Simulation summary

orthorhombic HfB (Cmcm), partner: GaN(10-10)
functional: PBEsol
work of adhesion to GaN(10−10) by PBEsol: 2.23 J/m²
wetting ratio with GaN(10−10) by PBEsol: 0.56
energy of the interface with GaN(10−10) by PBEsol: 1.52 J/m²